{"formula": "GaNbTaB", "sg": "P-3m1", "xc": "r2SCAN meta-GGA", "unscreened free-carrier plasma energy ħω_p [eV]": 3.58, "lowest plasmon energy [eV]": 20.03, "solar absorptance α_s (opaque) [%]": 49, "T_lum (film thickness 10 nm) [%]": 26, "width of the energy range where the principal components of Re ε differ in sign [eV]": 0.00, "avg. Im ε_inter for λ from 800 to 2500 nm": 26}
{"formula": "PuInTl2Cl8", "sg": "P2/m", "xc": "r²SCAN+rVV10", "separation of the two highest valence bands in the VBM spin channel [eV]": 0.07, "absolute energy difference between the majority- and minority-spin VBMs [eV]": 1.31}
{"formula": "Ni3Mn", "sg": "P63/mmc", "case": "(0001) slab, 4.0 Å film", "xc": "r2SCAN meta-GGA", "work function Φ [eV]": 4.6}
{"formula": "Nb3In2Se4S2", "sg": "P-6m2", "xc": "r²SCAN+rVV10", "interband imaginary permittivity ε″ at 0.5 eV": 19, "interband imaginary permittivity ε″ at 0.75 eV": 20, "interband imaginary permittivity ε″ at 1 eV": 12, "interband imaginary permittivity ε″ at 1.25 eV": 8.3, "interband imaginary permittivity ε″ at 1.5 eV": 5.3, "interband imaginary permittivity ε″ at 2 eV": 8.9}
{"formula": "Bi6ZnO15P2", "sg": "C2", "case": "Bi interstitial (Bi_i)", "xc": "HSE06 hybrid DFT", "remark": "further charges may be stable", "(+3/+2) level relative to the valence band maximum [eV]": 2.39, "(+3/+2) level's depth below the conduction band minimum [eV]": 1.67, "(+2/+1) level relative to the valence band maximum [eV]": 3.00, "(+2/+1) level's depth below the conduction band minimum [eV]": 1.06}
{"formula": "GeSi2O6", "sg": "C2/c", "case": "missing O atom (VO), site 8f at 0.11 0.12 0.55", "xc": "HSE06 hybrid DFT", "remark": "further charges may be stable", "(+2/0) level relative to the valence band maximum [eV]": 2.28, "(+2/0) level's depth below the conduction band minimum [eV]": 4.35}
{"formula": "AgAlSiS4", "sg": "I-4", "case": "electrons", "xc": "HSE06 + spin-orbit coupling", "Seebeck coefficient at 300 K and a carrier concentration of 1e+18 cm⁻³ [uV/K]": -391, "Seebeck coefficient at 300 K and a carrier concentration of 1e+19 cm⁻³ [uV/K]": -204, "Seebeck coefficient at 300 K and a carrier concentration of 1e+20 cm⁻³ [uV/K]": -102, "Seebeck coefficient at 300 K and a carrier concentration of 1e+21 cm⁻³ [uV/K]": -47}
{"formula": "WMgHoLiN4", "sg": "P21/c", "xc": "a symmetry test for piezoelectricity", "(e31,f²/ε)_max [GPa]": 0.0, "hydrostatic piezoelectric strain constant [pC/N]": 0.0, "maximum shear piezoelectric coefficient [pC/N]": 0.0, "max. thickness-shear k² [%]": 0.0}